Calculated properties

K₅Ca₂Bi₃ intermetallic (I4/mmm, no. 139) by PET-OMAD-S (machine-learned potential) -> unit-cell volume 802.4 Å³, number of atoms in the cell 20
Cd₅S₃SeTe (R3m, no. 160) by Stillinger-Weber (force field) -> cell volume V (hexagonal axes) 811.0 Å³, number of atoms in the cell 30, volume per atom 27.03 Å³